| crystal | space group | method | result |
|---|---|---|---|
| Ge1 Pt3 Sr1 | P4/nmm, No. 129 | DFT-r2SCAN | shortest Pt–Ge distance 2.35 angstrom; shortest Sr–Pt distance 3.09 angstrom |
| Ca1 Ni1 P2 V1 | I-4m2, No. 119 | DFT-r2SCAN | shortest Ni–P distance 2.30 angstrom; shortest V–P distance 2.30 angstrom; shortest Ca–P distance 3.13 angstrom |